First-principles data

[r2SCAN meta-GGA] monoclinic In2Ba2O5 (space group #15): mean Bader effective charge Q_B of Ba = 1.56 e, mean Bader effective charge Q_B of In = 1.85 e, mean Bader effective charge Q_B of O = -1.37 e
[r2SCAN meta-GGA] tetragonal CoMn2Po3 (space group #119): net magnetic moment μ = 0.0 Bohr magnetons per atom